DFT results

Q: What does r2SCAN give for the U-Ni-Zn compound UNi₄Zn in F4̄3m (+0.8% (001) biaxial strain)?
A: The 589 nm reflectivity is 60.77 %, the optical constant n at 589 nm is 3.877, the extinction coefficient κ (λ = 589 nm) is 3.968, the optical constant n at 193 nm is 1.349 and the extinction coefficient κ (λ = 193 nm) is 2.526.